| formula | space group | theory | result |
|---|---|---|---|
| CaRhNiGa2 | I-4m2, No. 119 | AM05 | unit cell volume 169.9 Å³; number of atoms in the cell 10; volume per atom 16.99 Å³ |
| MgV6O5F19 | P1, No. 1 | r2SCAN+U | unit cell volume 399.0 Å³; number of formula units Z 1 |
| Pt4Cu3Zn | I4/mmm | r²SCAN | unit cell volume 217.9 Å³; number of formula units Z 2 |
| hcp Mg | P63/mmc, No. 194 | PET-OMAD-S (machine-learned potential) | conventional cell volume (2 atoms) 44.82 Å³ |
| Mg2HgSeTe2 | I-4m2, No. 119 | PET-OMAD-S (machine-learned potential) | cell volume (Z = 2) 374.4 Å³; volume per atom 31.20 Å³ |
| B2 PdAl | - | optB86b-vdW | unit cell volume (2 atoms) 28.62 Å³; volume per atom 14.31 Å³ |
| AgAlSn | P-1, No. 2 | r²SCAN | unit cell volume 123.2 Å³; number of formula units Z 2 |
| Ga2AlNAs2 | I-4m2, No. 119 | PET-MAD-S 1.6 (machine-learned potential) | cell volume V (Z = 2) 221.4 Å³ |
| RbKAu2Se2 | P-3m1, No. 164 | r²SCAN | unit cell volume 170.0 Å³; number of atoms in the cell 6 |
| Cu2MgAl3PS5 | R3m, No. 160 | r²SCAN | unit cell volume (hexagonal axes, Z = 3) 674.6 Å³; volume per atom 18.74 Å³ |
| W2IrNi | P4/mmm, No. 123 | r²SCAN | cell volume (Z = 1) 56.17 Å³ |
| BaPbHf2O6 | P4/mmm | GGA-PBEsol | cell volume 142.6 Å³; number of formula units Z 1; volume per atom 14.26 Å³ |
| Al3B5As8 | Pm, No. 6 | PBE+D3(BJ) | cell volume V (16 atoms) 259.0 Å³ |
| TmAgSe2 | P-421m | r²SCAN | unit cell volume 189.6 Å³; number of atoms in the cell 8 |
| AgCrSeTe | Cm, No. 8 | GGA-PBEsol | cell volume V 184.2 Å³; number of atoms in the cell 8 |
| zinc-blende BeTe | - | r²SCAN | cell volume V 181.2 Å³; number of atoms in the cell 8; volume per atom 22.65 Å³ |